Hf2FeRu in P4/mmm by r²SCAN → 5d-projected local density of states at the Fermi level per eV per hafnium atom 0.21, 3d-projected local density of states at the Fermi level per eV per iron atom 0.24, 4d-projected local density of states at the Fermi level per eV per ruthenium atom 0.13
SrY12Co6 in Im-3 by r²SCAN → 4d-projected local density of states at the Fermi level per eV per yttrium atom 0.54, 4d-projected local density of states at the Fermi level per eV per strontium atom 0.43, 3d-projected local density of states at the Fermi level per eV per cobalt atom 0.44
Au$_{3}$SiBi in Imma by r²SCAN → 5d-projected local density of states at the Fermi level per eV per gold atom 0.083, 3p-projected local density of states at the Fermi level per eV per silicon atom 0.40, 6s-projected local density of states at the Fermi level per eV per bismuth atom 0.009, 6p-projected local density of states at the Fermi level per eV per bismuth atom 0.30
Ba$_{7}$CuAu$_{4}$ in Cm by r²SCAN → 5d-projected local density of states at the Fermi level per eV per barium atom 0.73, 3d-projected local density of states at the Fermi level per eV per copper atom 0.028, 5d-projected local density of states at the Fermi level per eV per gold atom 0.023
W$_{2}$MoMn$_{5}$B$_{2}$ in P4/mbm by r²SCAN → 5d-projected local density of states at the Fermi level per eV per tungsten atom 0.52, 4d-projected local density of states at the Fermi level per eV per molybdenum atom 0.47, 3d-projected local density of states at the Fermi level per eV per manganese atom 0.68, 2p-projected local density of states at the Fermi level per eV per boron atom 0.18
Cr$_{2}$N in I4$_{1}$/amd by r²SCAN → 3d-projected local density of states at the Fermi level per eV per chromium atom 0.78, 2p-projected local density of states at the Fermi level per eV per nitrogen atom 0.12
CrNi$_{15}$Cu$_{4}$ in P4/mmm by r²SCAN → 3d-projected local density of states at the Fermi level per eV per chromium atom 1.33, 3d-projected local density of states at the Fermi level per eV per nickel atom 0.91, 3d-projected local density of states at the Fermi level per eV per copper atom 0.24
La$_{4}$RhPt$_{3}$ in Pmm2 by r²SCAN → 5d-projected local density of states at the Fermi level per eV per lanthanum atom 0.82, 4f-projected local density of states at the Fermi level per eV per lanthanum atom 0.079, 4d-projected local density of states at the Fermi level per eV per rhodium atom 0.20, 5d-projected local density of states at the Fermi level per eV per platinum atom 0.11
Ho$_{12}$Pt$_{7}$In in I4/mcm by r²SCAN → 5d-projected local density of states at the Fermi level per eV per holmium atom 0.69, 5d-projected local density of states at the Fermi level per eV per platinum atom 0.10, 5s-projected local density of states at the Fermi level per eV per indium atom 0.023, 5p-projected local density of states at the Fermi level per eV per indium atom 0.48
Ru$_{5}$PdAl$_{6}$ in Immm by r²SCAN → 4d-projected local density of states at the Fermi level per eV per ruthenium atom 1.17, 4d-projected local density of states at the Fermi level per eV per palladium atom 0.21, 3p-projected local density of states at the Fermi level per eV per aluminum atom 0.14
Ca$_{3}$YAl$_{8}$ in R3m by r²SCAN → 3d-projected local density of states at the Fermi level per eV per calcium atom 0.37, 4d-projected local density of states at the Fermi level per eV per yttrium atom 0.76, 3p-projected local density of states at the Fermi level per eV per aluminum atom 0.29
Au$_{5}$Zn$_{6}$Ga in Cmmm by r²SCAN → 5d-projected local density of states at the Fermi level per eV per gold atom 0.053, 3d-projected local density of states at the Fermi level per eV per zinc atom 0.005, 4s-projected local density of states at the Fermi level per eV per gallium atom 0.073, 4p-projected local density of states at the Fermi level per eV per gallium atom 0.36
La2AlSn in P21/m by r²SCAN → 5d-projected local density of states at the Fermi level per eV per lanthanum atom 0.65, 4f-projected local density of states at the Fermi level per eV per lanthanum atom 0.047, 3p-projected local density of states at the Fermi level per eV per aluminum atom 0.16, 5s-projected local density of states at the Fermi level per eV per tin atom 0.007, 5p-projected local density of states at the Fermi level per eV per tin atom 0.10
Y2AuGa7 in P4mm by r²SCAN → 4d-projected local density of states at the Fermi level per eV per yttrium atom 0.29, 5d-projected local density of states at the Fermi level per eV per gold atom 0.052, 4s-projected local density of states at the Fermi level per eV per gallium atom 0.056, 4p-projected local density of states at the Fermi level per eV per gallium atom 0.12
YMg$_{3}$Al$_{8}$ in P3m1 by r²SCAN → 4d-projected local density of states at the Fermi level per eV per yttrium atom 0.60, 3p-projected local density of states at the Fermi level per eV per aluminum atom 0.22
Li9Ge4 in Cmcm by r²SCAN → 4s-projected local density of states at the Fermi level per eV per germanium atom 0.020, 4p-projected local density of states at the Fermi level per eV per germanium atom 0.50
Y$_{3}$MgAg in Cmcm by r²SCAN → 4d-projected local density of states at the Fermi level per eV per yttrium atom 1.10, 4d-projected local density of states at the Fermi level per eV per silver atom 0.083
La$_{4}$Mg$_{3}$Pd in P4/mmm by r²SCAN → 5d-projected local density of states at the Fermi level per eV per lanthanum atom 1.29, 4f-projected local density of states at the Fermi level per eV per lanthanum atom 0.11, 4d-projected local density of states at the Fermi level per eV per palladium atom 0.15
La$_{2}$Pd$_{4}$AgSn$_{3}$ in P-4m2 by r²SCAN → 5d-projected local density of states at the Fermi level per eV per lanthanum atom 0.90, 4f-projected local density of states at the Fermi level per eV per lanthanum atom 0.10, 4d-projected local density of states at the Fermi level per eV per palladium atom 0.29, 4d-projected local density of states at the Fermi level per eV per silver atom 0.074, 5s-projected local density of states at the Fermi level per eV per tin atom 0.050, 5p-projected local density of states at the Fermi level per eV per tin atom 0.67
YRhAl$_{2}$ in Cmcm by r²SCAN → 4d-projected local density of states at the Fermi level per eV per yttrium atom 0.80, 4d-projected local density of states at the Fermi level per eV per rhodium atom 0.35, 3p-projected local density of states at the Fermi level per eV per aluminum atom 0.49
NiPd$_{14}$Ga in Amm2 by r²SCAN → 3d-projected local density of states at the Fermi level per eV per nickel atom 0.66, 4d-projected local density of states at the Fermi level per eV per palladium atom 1.09, 4s-projected local density of states at the Fermi level per eV per gallium atom 0.11, 4p-projected local density of states at the Fermi level per eV per gallium atom 0.19
Ag$_{8}$InAl$_{2}$ in P-1 by r²SCAN → 4d-projected local density of states at the Fermi level per eV per silver atom 0.044, 5s-projected local density of states at the Fermi level per eV per indium atom 0.069, 5p-projected local density of states at the Fermi level per eV per indium atom 0.44, 3p-projected local density of states at the Fermi level per eV per aluminum atom 0.49
Sc$_{2}$Rh$_{3}$Al in P4/mmm by r²SCAN → 3d-projected local density of states at the Fermi level per eV per scandium atom 0.16, 4d-projected local density of states at the Fermi level per eV per rhodium atom 0.25, 3p-projected local density of states at the Fermi level per eV per aluminum atom 0.24
Hf$_{2}$CuAl in P4/mmm by r²SCAN → 5d-projected local density of states at the Fermi level per eV per hafnium atom 0.97, 3d-projected local density of states at the Fermi level per eV per copper atom 0.11, 3p-projected local density of states at the Fermi level per eV per aluminum atom 0.16